Crystal & Symmetry & Functional & Remark & Result \\
\hline
BaFe2F7 & P21/c & r2SCAN+U & - & fully spin-polarised energy range at the top of the valence band 1.84 eV; conduction band edge splitting ΔE_c between spin channels 2.68 eV \\
(1-11)-oriented triclinic NaAuNb4Br4F24 surface & P-1, no. 2 & r2SCAN+rVV10 & perhaps lowered by a distortion & surface formation energy 0.23 J/m2 \\
rhombohedral YAuO3 & R-3c, no. 167 & HSE06 & - & theoretical VBM–CBM gap 0.00 eV \\
orthorhombic Ca4MgTe5 & Immm, no. 71 & r²SCAN & - & min. optical phonon freq. at Γ (imag. as negative) -39.51 cm-1; average ε_∞ 6.190; polarization-averaged long-wavelength refractive index 2.488 \\
monoclinic LiScP2O7 & P2_1, no. 4 & r²SCAN & - & electron Fröhlich coupling constant 6.58; Fröhlich α (holes) 9.22; average LO phonon energy 82 meV \\
monoclinic Rb2LaYSe4 & P2/m, no. 10 & r2SCAN+rVV10 & - & heat of formation -2.06 eV atom⁻¹ \\
rhombohedral ZnSnF6(01-12)/monoclinic Nb2O5(100) junction & - & r2SCAN+rVV10 & - & interfacial work of separation 0.822 J/m2; shortest nearest-neighbour distance across the interface 2.03 Å; potential step due to the interface dipole 1.51 eV \\
triclinic LiBa7Ca8(O2)16 & P1, no. 1 & PBE0 & - & D_calc 4.23 g/cm^3; ΔE vs. competing phases 67 meV atom⁻¹ \\